Computed values

With DFT (r2SCAN), we obtain for Ca2InSn intermetallic (space group P2_1/m, monoclinic) a field gradient Vzz (In) of 5.04 ×10²¹ V/m², a field gradient's asymmetry (In) of 0.27, a quadrupole coupling size (In) of 94.1 MHz, a highest NQR line (In) of 15.6 MHz, a field gradient Vzz (Sn) of 3.03 ×10²¹ V/m² and a field gradient's asymmetry (Sn) of 0.18.
With r2SCAN+rVV10, we obtain for PdGeSeS2 (space group C2/m) (at 300 K) a lattice thermal conductivity (a) of 1.8 W/(m K), a lattice thermal conductivity (b) of 35 W/(m K) and a lattice thermal conductivity (c) of 1.5 W/(m K).